Calculated properties

| compound | functional | remark | φBp [eV] |
|---|---|---|---|
| Y3Pd gate electrode on a-Al2O3 | r²SCAN with HSE06 band edges | a learned potential made the glass; doubtful | 4.924 |
| Ir(110) contact to 1L PbI2 | r²SCAN+rVV10 with HSE06 band edges | the sheet didn't stay whole; this method failed a lab check: a barrier's change between two contacts, against spectra | 2.164 |
| Ti on amorphous HfO2 | r²SCAN with HSE06 band edges | a learned potential made the glass; doubtful | 4.33 |
| Au3Ta gate electrode on a-Al2O3 | r²SCAN with HSE06 band edges | a learned potential made the glass; doubtful | 3.847 |
| AlSc gate electrode on a-SiO2 | r²SCAN with HSE06 band edges | a learned potential made the glass; doubtful | 5.65 |
| crystalline WZrC2 gate electrode on a-Al2O3, with 4.5 interfacial O atoms per nm² | r²SCAN with HSE06 band edges | a learned potential made the glass; doubtful | 4.058 |
| Zr3Mn gate electrode on a-HfO2 | r²SCAN with HSE06 band edges | a learned potential made the glass; doubtful | 4.287 |
| largely disordered Al3Lu on amorphous ZrO2 with 4.5 O/nm² between them | r²SCAN with HSE06 band edges | a learned potential made the glass; doubtful | 4.343 |